With r2SCAN+SOC, we obtain for electrons in silver hexafluorotantalate (P-31c, #163) (remark: The electrons are so heavy that they may hop rather than move in bands, which the calculation assumes) a Seebeck coefficient at 300 K (doping 1e+18 per cm³) of -740 μV/K, a Seebeck coefficient at 300 K (doping 1e+19 per cm³) of -542 μV/K, a Seebeck coefficient at 300 K (doping 1e+20 per cm³) of -344 μV/K and a Seebeck coefficient at 300 K (doping 1e+21 per cm³) of -149 μV/K. Calculations on electrons in Ba2DyBiO6 (Fm-3m, #225) with r2SCAN+SOC yield a Seebeck coefficient at 300 K (doping 1e+18 per cm³) of -498 μV/K, a Seebeck coefficient at 300 K (doping 1e+19 per cm³) of -304 μV/K, a Seebeck coefficient at 300 K (doping 1e+20 per cm³) of -133 μV/K and a Seebeck coefficient at 300 K (doping 1e+21 per cm³) of -35 μV/K. Calculations on electrons in CuAu-ordered GaAlN2 with r2SCAN+SOC yield a Seebeck coefficient at 300 K (doping 1e+18 per cm³) of -324 μV/K, a Seebeck coefficient at 300 K (doping 1e+19 per cm³) of -144 μV/K and a Seebeck coefficient at 300 K (doping 1e+20 per cm³) of -39 μV/K. Calculations on holes in o-silicon monophosphide with HSE06+SOC yield a Seebeck coefficient at 300 K (doping 1e+18 per cm³) of 542 μV/K, a Seebeck coefficient at 300 K (doping 1e+19 per cm³) of 345 μV/K and a Seebeck coefficient at 300 K (doping 1e+20 per cm³) of 160 μV/K. Calculations on holes in Ca4N2S (Cmcm, #63) with r2SCAN+SOC yield a Seebeck coefficient at 300 K (doping 1e+18 per cm³) of 593 μV/K, a Seebeck coefficient at 300 K (doping 1e+19 per cm³) of 396 μV/K, a Seebeck coefficient at 300 K (doping 1e+20 per cm³) of 207 μV/K and a Seebeck coefficient at 300 K (doping 1e+21 per cm³) of 65 μV/K. With r2SCAN+SOC, we obtain for electrons in barium divanadate (P-1, #2) (remark: The electrons are so heavy that they may hop rather than move in bands, which the calculation assumes) a Seebeck coefficient at 300 K (doping 1e+18 per cm³) of -734 μV/K, a Seebeck coefficient at 300 K (doping 1e+19 per cm³) of -535 μV/K, a Seebeck coefficient at 300 K (doping 1e+20 per cm³) of -337 μV/K and a Seebeck coefficient at 300 K (doping 1e+21 per cm³) of -144 μV/K. Calculations on holes in SrGaNbO5 (C2/c, #15) with HSE06+SOC yield a Seebeck coefficient at 300 K (doping 1e+18 per cm³) of 698 μV/K, a Seebeck coefficient at 300 K (doping 1e+19 per cm³) of 500 μV/K, a Seebeck coefficient at 300 K (doping 1e+20 per cm³) of 304 μV/K and a Seebeck coefficient at 300 K (doping 1e+21 per cm³) of 123 μV/K. With HSE06+SOC, we obtain for holes in CoAuS2 (P63/mmc, #194) a Seebeck coefficient at 300 K (doping 1e+18 per cm³) of 433 μV/K and a Seebeck coefficient at 300 K (doping 1e+19 per cm³) of 243 μV/K. With r2SCAN+SOC, we obtain for holes in Na2TiO3 (C2/c, #15) a Seebeck coefficient at 300 K (doping 1e+18 per cm³) of 658 μV/K, a Seebeck coefficient at 300 K (doping 1e+19 per cm³) of 461 μV/K, a Seebeck coefficient at 300 K (doping 1e+20 per cm³) of 277 μV/K and a Seebeck coefficient at 300 K (doping 1e+21 per cm³) of 145 μV/K. Calculations on holes in BaSiN2 (Cmce) with r2SCAN+SOC yield a Seebeck coefficient at 300 K (doping 1e+18 per cm³) of 533 μV/K, a Seebeck coefficient at 300 K (doping 1e+19 per cm³) of 338 μV/K, a Seebeck coefficient at 300 K (doping 1e+20 per cm³) of 171 μV/K and a Seebeck coefficient at 300 K (doping 1e+21 per cm³) of 84 μV/K. With r2SCAN+SOC, we obtain for electrons in Sc2HfS5 (Cmcm) a Seebeck coefficient at 300 K (doping 1e+18 per cm³) of -539 μV/K, a Seebeck coefficient at 300 K (doping 1e+19 per cm³) of -343 μV/K, a Seebeck coefficient at 300 K (doping 1e+20 per cm³) of -164 μV/K and a Seebeck coefficient at 300 K (doping 1e+21 per cm³) of -81 μV/K. Calculations on holes in Sr4Hf3O10 (I4/mmm, #139) with r2SCAN+SOC yield a Seebeck coefficient at 300 K (doping 1e+18 per cm³) of 648 μV/K, a Seebeck coefficient at 300 K (doping 1e+19 per cm³) of 452 μV/K, a Seebeck coefficient at 300 K (doping 1e+20 per cm³) of 267 μV/K and a Seebeck coefficient at 300 K (doping 1e+21 per cm³) of 141 μV/K. Calculations on holes in CuAlCOCl4 (P-1, #2) with r2SCAN+SOC (remark: The holes are so heavy that they may hop rather than move in bands, which the calculation assumes) yield a Seebeck coefficient at 300 K (doping 1e+18 per cm³) of 765 μV/K, a Seebeck coefficient at 300 K (doping 1e+19 per cm³) of 566 μV/K, a Seebeck coefficient at 300 K (doping 1e+20 per cm³) of 368 μV/K and a Seebeck coefficient at 300 K (doping 1e+21 per cm³) of 166 μV/K. Calculations on electrons in CuCd2GaTe4 (I-42m, #121) with r2SCAN+SOC (remark: The undoped crystal's own electrons and holes change the coefficient by 10 μV/K or more up to 10¹⁸ per cm³ at 900 K, and the second set's often at heavier doping and lower temperature too. Those values hang on the gap, and on giving electrons and holes the same relaxation time. r2SCAN usually makes a gap too narrow. HSE06 gives these bands a gap of 1.09 eV) yield a Seebeck coefficient at 300 K (doping 1e+18 per cm³) of -182 μV/K, a Seebeck coefficient at 300 K (doping 1e+19 per cm³) of -68 μV/K and a Seebeck coefficient at 300 K (doping 1e+20 per cm³) of -57 μV/K. With r2SCAN+SOC, we obtain for electrons in (H3O)LiSO4 (Pna21, #33) a Seebeck coefficient at 300 K (doping 1e+18 per cm³) of -425 μV/K, a Seebeck coefficient at 300 K (doping 1e+19 per cm³) of -233 μV/K and a Seebeck coefficient at 300 K (doping 1e+20 per cm³) of -79 μV/K. With HSE06+SOC, we obtain for electrons in LiGe2N3 (Cmc21, #36) a Seebeck coefficient at 300 K (doping 1e+18 per cm³) of -346 μV/K, a Seebeck coefficient at 300 K (doping 1e+19 per cm³) of -162 μV/K and a Seebeck coefficient at 300 K (doping 1e+20 per cm³) of -45 μV/K.